Computed values

orthorhombic Ca$_{2}$Ga$_{2}$O$_{5}$ (010)/ferroelectric orthorhombic ZrO$_{2}$ (110) interface
functional: r2SCAN+rVV10 with HSE06 band edges
band offset VBM(film) − VBM(substrate): 0.28 eV
band offset CBM(film) − CBM(substrate): -1.22 eV

CoPt$_{4}$Cu (P4/mmm)
functional: r2SCAN
Co 3d PDOS at E$_{F}$ (states/eV/Co atom): 1.11
Pt 5d PDOS at E$_{F}$ (states/eV/Pt atom): 0.63
Cu 3d PDOS at E$_{F}$ (states/eV/Cu atom): 0.35